{"compound": "KPaTe2", "space_group": "R-3m, rhombohedral", "method": "r2SCAN+rVV10", "Te 5s-band center vs. EF (occupied states) [eV]": -11.68, "5p orbital population per Te atom (occupied states)": 4.5, "Te 5p-band center vs. EF (occupied states) [eV]": -3.33}
{"compound": "Sc5AsP4", "space_group": "I4/m, tetragonal", "method": "r²SCAN", "P 3p-band center vs. EF (occupied states) [eV]": -2.60}
{"compound": "Ag5PTe2S4", "space_group": "Amm2, orthorhombic", "method": "r²SCAN", "Te 5p-band center vs. EF (occupied states) [eV]": -2.74, "3p orbital population per S atom (occupied states)": 4.7, "S 3p-band center vs. EF (occupied states) [eV]": -3.93}
{"compound": "Ba2In2Bi2Sb", "space_group": "C2/m", "method": "r2SCAN+rVV10", "Bi 6s-band center vs. EF (occupied states) [eV]": -10.64, "6p orbital population per Bi atom (occupied states)": 3.7, "Bi 6p-band center vs. EF (occupied states) [eV]": -2.04, "5s orbital population per Sb atom (occupied states)": 1.6, "Sb 5s-band center vs. EF (occupied states) [eV]": -8.94, "5p orbital population per Sb atom (occupied states)": 4.3}
{"compound": "MnInGaS4", "space_group": "R3m, rhombohedral", "method": "r2SCAN+rVV10", "Ga 4s-band center vs. EF (occupied states) [eV]": -9.49, "4p orbital population per Ga atom (occupied states)": 1.6, "3p orbital population per S atom (occupied states)": 4.7, "S 3p-band center vs. EF (occupied states) [eV]": -4.23}
{"compound": "Y3P2Te", "space_group": "P-3m1", "method": "r²SCAN", "Te 5p-band center vs. EF (occupied states) [eV]": -3.91}
{"compound": "In6GaBi4", "space_group": "P-6m2, hexagonal", "method": "r2SCAN+rVV10", "Ga 4p-band center vs. EF (occupied states) [eV]": -3.59, "6s orbital population per Bi atom (occupied states)": 1.8, "Bi 6s-band center vs. EF (occupied states) [eV]": -10.71, "6p orbital population per Bi atom (occupied states)": 3.0, "Bi 6p-band center vs. EF (occupied states) [eV]": -2.80}
{"compound": "TlMnGeSe3", "space_group": "P21/m, monoclinic", "method": "r2SCAN+rVV10", "Ge 4s-band center vs. EF (occupied states) [eV]": -8.51, "4p orbital population per Ge atom (occupied states)": 2.3, "4p orbital population per Se atom (occupied states)": 4.6, "Se 4p-band center vs. EF (occupied states) [eV]": -3.12}